Simulation summary

## amorphous Ta₀.₇₉Ti₀.₂₁O₂.₃₉₅
r2SCAN with HSE06's shift results
remark: a learned potential made the glass
calculated Tauc gap: 4.441 eV
refractive index n at λ = 633 nm: 2.134

## amorphous Si₀.₉₄Al₀.₀₆OxNy (N/(N+O) = 0.28)
r2SCAN with HSE06's shift results
remark: a learned potential made the glass
calculated Tauc gap: 5.88 eV
refractive index n at λ = 633 nm: 1.622

## amorphous As₅Ge₂₅Se₄₇Te₂₃
r2SCAN with HSE06's shift results
remark: a learned potential made the glass; this method failed a lab check: Tauc gap, between like materials
calculated Tauc gap: 0.961 eV

## amorphous Ge₄₀Se₂₈Te₃₂
r2SCAN with HSE06's shift results
remark: a learned potential made the glass; this method failed a lab check: Tauc gap, between like materials
calculated Tauc gap: 0.532 eV

## amorphous Ge₂₉Sb₇Te₆₄
r2SCAN with HSE06's shift results
remark: a learned potential made the glass; this method failed a lab check: Tauc gap, between like materials
calculated Tauc gap: 0.562 eV

## amorphous Ge₃₅Sb₁₄Se₅₁
r2SCAN with HSE06's shift results
remark: a learned potential made the glass; this method failed a lab check: Tauc gap, between like materials
calculated Tauc gap: 0.926 eV

## amorphous Sn₀.₅In₀.₂₅Zn₀.₂₅O₁.₆₂₅
r2SCAN with HSE06's shift results
remark: a learned potential made the glass
calculated Tauc gap: 2.153 eV
refractive index n at λ = 633 nm: 2.093

## amorphous Ta₀.₃₂Zr₀.₃₁Hf₀.₂₅Si₀.₁₂O₂.₁₆
r2SCAN with HSE06's shift results
remark: a learned potential made the glass
calculated Tauc gap: 4.951 eV
refractive index n at λ = 633 nm: 2.034

## amorphous Ta58Ga42 oxide
r2SCAN with HSE06's shift results
remark: a learned potential made the glass
calculated Tauc gap: 4.809 eV
refractive index n at λ = 633 nm: 2.001

## amorphous Ge40S21Te21Se18
r2SCAN with HSE06's shift results
remark: a learned potential made the glass; this method failed a lab check: Tauc gap, between like materials
calculated Tauc gap: 0.937 eV

## amorphous Si₀.₅Ca₀.₃₉Mg₀.₁₁O₁.₅
r2SCAN with HSE06's shift results
remark: a learned potential made the glass
calculated Tauc gap: 6.253 eV
refractive index n at λ = 633 nm: 1.620

## amorphous As₂₃Ge₃₃Se₄₄
r2SCAN with HSE06's shift results
remark: a learned potential made the glass; this method failed a lab check: Tauc gap, between like materials
calculated Tauc gap: 1.025 eV

## amorphous Sb12Ge11Se77
r2SCAN with HSE06's shift results
remark: a learned potential made the glass; this method failed a lab check: Tauc gap, between like materials
calculated Tauc gap: 1.492 eV

## amorphous Sb53Ge14Se33
r2SCAN with HSE06's shift results
remark: a learned potential made the glass; this method failed a lab check: Tauc gap, between like materials
calculated Tauc gap: 0.531 eV

## amorphous In27Zn27Al25Sn21 oxide
r2SCAN with HSE06's shift results
remark: a learned potential made the glass
calculated Tauc gap: 2.663 eV
refractive index n at λ = 633 nm: 1.964

## amorphous Si52Mg31B17 oxynitride with 23% N
r2SCAN with HSE06's shift results
remark: a learned potential made the glass
calculated Tauc gap: 5.467 eV
refractive index n at λ = 633 nm: 1.637

## amorphous Hf₀.₄₈La₀.₃₇Al₀.₁₅O₁.₇₄
r2SCAN with HSE06's shift results
remark: a learned potential made the glass
calculated Tauc gap: 5.565 eV
refractive index n at λ = 633 nm: 2.010

## amorphous Hf₀.₅₅Al₀.₃₃Si₀.₁₂O₁.₈₃₅
r2SCAN with HSE06's shift results
remark: a learned potential made the glass
calculated Tauc gap: 5.700 eV
refractive index n at λ = 633 nm: 1.905

## amorphous Zr76Hf15Al9 oxide
r2SCAN with HSE06's shift results
remark: a learned potential made the glass
calculated Tauc gap: 5.15 eV
refractive index n at λ = 633 nm: 2.152

## amorphous Si16As5Te56Se23
r2SCAN with HSE06's shift results
remark: a learned potential made the glass; this method failed a lab check: Tauc gap, between like materials
calculated Tauc gap: 0.803 eV

## amorphous Hf72Sr28 oxide
r2SCAN with HSE06's shift results
remark: a learned potential made the glass
calculated Tauc gap: 5.42 eV
refractive index n at λ = 633 nm: 1.973

## amorphous Si48Ge20Al17Ca15 oxide
r2SCAN with HSE06's shift results
remark: a learned potential made the glass
calculated Tauc gap: 5.564 eV
refractive index n at λ = 633 nm: 1.579

## amorphous Al72B23Ca5 oxide
r2SCAN with HSE06's shift results
remark: a learned potential made the glass
calculated Tauc gap: 5.985 eV
refractive index n at λ = 633 nm: 1.637

## amorphous Si₀.₄₅Zn₀.₂₉Ti₀.₁₆Al₀.₁O₁.₆₆
r2SCAN with HSE06's shift results
remark: a learned potential made the glass
calculated Tauc gap: 4.671 eV
refractive index n at λ = 633 nm: 1.731

## amorphous Ga₂₈Ge₁₄Sb₁₅Te₄₃
r2SCAN with HSE06's shift results
remark: a learned potential made the glass; this method failed a lab check: Tauc gap, between like materials
calculated Tauc gap: 0.641 eV

## amorphous Si84Sr16 oxide
r2SCAN with HSE06's shift results
remark: a learned potential made the glass
calculated Tauc gap: 6.630 eV
refractive index n at λ = 633 nm: 1.533

## amorphous Al₀.₈₈Nb₀.₀₇Ti₀.₀₅O₁.₅₉₅
r2SCAN with HSE06's shift results
remark: a learned potential made the glass
calculated Tauc gap: 4.468 eV
refractive index n at λ = 633 nm: 1.772

## amorphous Ge49Sb18Se33
r2SCAN with HSE06's shift results
remark: a learned potential made the glass; this method failed a lab check: Tauc gap, between like materials
calculated Tauc gap: 0.354 eV

## amorphous Ta64Nb27Si9 oxide
r2SCAN with HSE06's shift results
remark: a learned potential made the glass
calculated Tauc gap: 4.389 eV
refractive index n at λ = 633 nm: 2.094

## amorphous Si65P17B13Y5 oxide
r2SCAN with HSE06's shift results
remark: a learned potential made the glass
calculated Tauc gap: 6.870 eV
refractive index n at λ = 633 nm: 1.495

## amorphous Zn₀.₁₆Te₀.₈₄O₁.₈₄
r2SCAN with HSE06's shift results
remark: a learned potential made the glass
calculated Tauc gap: 3.739 eV
refractive index n at λ = 633 nm: 2.152

## amorphous Ge₁₅Sb₁₆Se₆₂Sn₇
r2SCAN with HSE06's shift results
remark: a learned potential made the glass; this method failed a lab check: Tauc gap, between like materials
calculated Tauc gap: 1.561 eV